{"formula": "CeCrN2", "sg": "Pnma", "xc": "DFT (PBEsol)", "bulk modulus [GPa]": 208}
{"formula": "tetragonal ordered Mg₀.₂₅Hg₀.₂₅Zn₀.₅S", "sg": "I-42m, No. 121", "case": "Mg-site Fe", "xc": "r2SCAN with HSE06 band edges", "zero phonon line (electron capture at charge +1) [eV]": 1.45, "relaxation energy (electron capture at charge +1) [eV]": 0.35, "mean phonon energy (electron capture at charge +1) [meV]": 25, "lower bound on the Huang Rhys factor (electron capture at charge +1)": 14.0, "classical barrier to nonradiative capture (electron capture at charge +1) [eV]": 0.87, "emission peak if radiative (electron capture at charge +1) [eV]": 1.10}
{"formula": "Cu4WO5", "sg": "I-4", "xc": "r2SCAN+U+rVV10", "magnetic moment [μB per atom]": 0.00}
{"formula": "InPS2Se2", "sg": "P1", "xc": "r2SCAN meta-GGA", "lowest optical phonon at the zone centre (negative if imaginary) [cm⁻¹]": 62.48, "mean electronic relative permittivity": 5.708, "long-wavelength refractive index (mean over directions)": 2.389}
{"formula": "orthorhombic CuNiSbS₄", "sg": "Imma, No. 74", "xc": "r2SCAN meta-GGA", "shear modulus [GPa]": 44.1, "Young's modulus [GPa]": 113, "Poisson ratio": 0.28, "density [g/cm³]": 4.77, "hydrostatic bulk modulus [GPa]": 85.4, "universal anisotropy index": 0.48}
{"formula": "tetragonal K₂CdGeS₄", "sg": "I-42m, No. 121", "xc": "HSE06 hybrid DFT", "calculated least direct gap [eV]": 3.84}
{"formula": "rhombohedral BaCa₂Mg₉(10-11) surface", "sg": "R-3m, No. 166", "case": "top layer half a plane of Ca, then Mg", "xc": "r2SCAN meta-GGA", "mean surface energy [J/m²]": 0.71, "mean tensile surface stress averaged over directions [N/m]": 0.3}
{"formula": "tetragonal BaAu₂O₄", "sg": "I4₁/a, No. 88", "xc": "r2SCAN meta-GGA", "hole mass (in the ab plane) [m_e]": 4.9, "hole mass (along c) [m_e]": 4.5}
{"formula": "Ni3AlAs2", "sg": "P63/mmc", "xc": "the learned potential PET-OMATPES, at its own relaxed structure and not DFT's", "volume in a learned potential, at its own relaxed structure [Å³ per atom]": 13.86, "formation energy in a learned potential, at its own relaxed structures [eV per atom]": -0.338, "energy above rivals in a learned potential, at its own relaxed structures [meV per atom]": 92}
{"formula": "β-Ga₂O₃/β-Al₁.₂₅In₀.₂₅Ga₀.₅O₃ heterostructure, (010) orientation, at the in-plane lattice constant of β-Ga₂O₃", "xc": "a dielectric-dependent hybrid+SOC", "electron barrier from the first layer into the second [eV]": 0.751, "calculated first layer's gap [eV]": 5.04, "calculated second layer's gap [eV]": 5.92}
{"formula": "V2Si4O13", "sg": "C2", "case": "element: Li", "xc": "r2SCAN+U", "mean binding energy of Li in the voids [eV]": 3.36, "mean voltage on filling with Li [V]": 3.36, "swelling on filling with Li [%]": -2.3, "Li atoms taken up per formula unit": 1, "energy above rivals once filled with Li [meV per atom]": 67}
{"formula": "rhombohedral ScCa₂BiO₆", "sg": "R3, No. 146", "xc": "SevenNet-0 (machine-learned potential)", "bulk modulus [GPa]": 118}
{"formula": "tetragonal La₅AuGe₂", "sg": "I4/mcm, No. 140", "xc": "r2SCAN meta-GGA", "resistivity times mean free path along worst axis [×10⁻¹⁶ Ω m²]": 37.9, "spin polarisation of current [%]": 14}
{"formula": "hexagonal CaAlSi", "sg": "P6₃/mmc, No. 194", "xc": "r2SCAN meta-GGA", "plasma frequency [eV]": 3.03, "rms Fermi velocity [×10⁵ m/s]": 4.69, "resistivity times mean free path [×10⁻¹⁶ Ω m²]": 27.2, "lowest plasma frequency [eV]": 2.37, "highest plasma frequency [eV]": 3.31, "resistivity times mean free path along best axis [×10⁻¹⁶ Ω m²]": 23.9}
{"formula": "La2Ni2Sb", "sg": "P4/mbm", "xc": "r2SCAN meta-GGA", "colour CIELAB (L*)": 78, "colour CIELAB (a*)": -1, "colour CIELAB (b*)": 5, "colour CIELAB (C*)": 5}
{"formula": "orthorhombic SrSnS₃", "sg": "Cmcm, No. 63", "case": "at T = 600 K", "xc": "r2SCAN meta-GGA", "lattice thermal conductivity within one 100 nm grain (a) [W/(m K)]": 2.1, "lattice thermal conductivity within one 100 nm grain (b) [W/(m K)]": 0.98, "lattice thermal conductivity within one 100 nm grain (c) [W/(m K)]": 1.6}